Calculated properties

* Mg13Se7S6 (space group R-3, #148), temperature: 300: Boltzmann equation in the hybrid HSE06 mean lattice thermal conductivity in HSE06 at 300 K 2.79 W/(m K), lattice thermal conductivity in its worst direction at 300 K by the Boltzmann equation in HSE06 2.74 W/(m K), ratio of the best direction's lattice thermal conductivity to the worst's at 300 K by the Boltzmann equation in HSE06 1.06, mean width of the phonons, as a share of their frequency, in HSE06 at 300 K 3.0 %
* Y2NiMnO6 (space group P21/c), temperature: 300: Boltzmann equation in the hybrid HSE06 (remark: without scattering by spins) mean lattice thermal conductivity in HSE06 at 300 K 7.18 W/(m K), lattice thermal conductivity in its worst direction at 300 K by the Boltzmann equation in HSE06 6.73 W/(m K), ratio of the best direction's lattice thermal conductivity to the worst's at 300 K by the Boltzmann equation in HSE06 1.13